First-principles data

compound; symmetry; functional; result
magnesium hafnium oxide MgHfO3; Cmce; PBEsol; conventional cell volume (40 atoms) 475.5 Å³
NbMoSe2Te2; P-6m2; PBE+D3(BJ); "conventional cell volume 133.8 Å³; number of formula units Z 1"
L10 NiPt; -; EAM (force field); "conventional cell volume (Z = 1) 25.21 Å³; volume per atom 12.61 Å³"
CaPdSb; P63/mmc; r2SCAN; "conventional cell volume 148.5 Å³; number of atoms in the cell 6"
CeNi2Ga intermetallic; Pmma; r2SCAN+rVV10; "conventional cell volume (8 atoms) 131.1 Å³; volume per atom 16.39 Å³"
SrAgBi intermetallic; F-43m; PBEsol; "conventional cell volume (12 atoms) 353.2 Å³; volume per atom 29.43 Å³"
Ba2PbO2S2; P21/m; MACE-MPA-0 (machine-learned potential); conventional cell volume (14 atoms) 348.8 Å³
MgZnGaAl2 intermetallic; I4mm; PET-OMAD-S (machine-learned potential); conventional cell volume (10 atoms) 179.9 Å³
ordered Ag2Te0.5S2.5; I4/m; r2SCAN; "conventional cell volume (20 atoms) 389.2 Å³; volume per atom 19.46 Å³"
zircon GdVO4; -; r2SCAN; "conventional cell volume 330.0 Å³; number of atoms in the cell 24"
V10InGa; C2/m; optB88-vdW; conventional cell volume (24 atoms) 340.1 Å³
iron oxide Fe2O3; R-3c; SevenNet-0 (machine-learned potential); "conventional cell volume (hexagonal axes, Z = 6) 320.0 Å³; volume per atom 10.67 Å³"